r²SCAN+rVV10 with HSE06 band edges run on P4̄m2 InGaAs₂(100) [zincblende (110)] on top of I4̄2d CdGeAs₂(110) (remark: not checked against measurements) finished: valence offset (film less substrate) = 0.04 eV, conduction offset (film less substrate) = 0.14 eV
r²SCAN+rVV10 with HSE06 band edges run on I-4 Cu2ZnSnSe4(001) on R-3m NaTmS2(10-14) (remark: 4f levels left out) finished: valence offset (film less substrate) = 1.60 eV, conduction offset (film less substrate) = -0.80 eV
r²SCAN+rVV10 with HSE06 band edges run on R3m Sb₂TeSe₂(0001) on top of Fm3̄m HfO₂(111) finished: valence offset (film less substrate) = 2.88 eV, conduction offset (film less substrate) = -2.05 eV
r²SCAN+rVV10 with HSE06 band edges run on I4̄2d CuInTe₂(001) on top of Fm3̄m MgSe(100) finished: valence offset (film less substrate) = 0.19 eV, conduction offset (film less substrate) = -1.51 eV
r²SCAN+rVV10 with HSE06 band edges run on Pnma SrY₂O₄(001) on top of F4̄3m GaAs(110) finished: valence offset (film less substrate) = -3.06 eV, conduction offset (film less substrate) = 0.933 eV
r²SCAN+rVV10 with HSE06 band edges run on P4/nmm BaZrN2(001) on F-43m TaRuSb(110) finished: valence offset (film less substrate) = -1.82 eV, conduction offset (film less substrate) = -1.08 eV
r²SCAN+rVV10 with HSE06 band edges run on P4₁2₁2 SiO₂(001) on top of Fd3̄m C(100) finished: valence offset (film less substrate) = -2.91 eV, conduction offset (film less substrate) = -0.66 eV
r²SCAN+rVV10 with HSE06 band edges run on R-3c AlF3(01-12) on P-31m Li2ZrF6(10-10) finished: valence offset (film less substrate) = -1.13 eV, conduction offset (film less substrate) = 0.63 eV
r²SCAN+rVV10 with HSE06 band edges run on R3̄m Bi₂Se₃(0001) on top of R3̄m RbSmSe₂(0001) (remark: 4f levels left out) finished: valence offset (film less substrate) = -0.81 eV
r²SCAN+rVV10 with HSE06 band edges run on P63mc ZnO(0001)A on P21/c Ag2SiS3(10-1) finished: valence offset (film less substrate) = -1.13 eV, conduction offset (film less substrate) = -1.12 eV
r²SCAN+rVV10 with HSE06 band edges run on F4̄3m AlP(110) on top of Fd3̄m MgAl₂O₄(110) finished: valence offset (film less substrate) = 3.11 eV, conduction offset (film less substrate) = -1.89 eV
r²SCAN+rVV10 with HSE06 band edges run on I4̄2m Ag₂ZnSnS₄(001) on top of P2₁3 ZrOS(100) finished: valence offset (film less substrate) = 0.15 eV, conduction offset (film less substrate) = -2.01 eV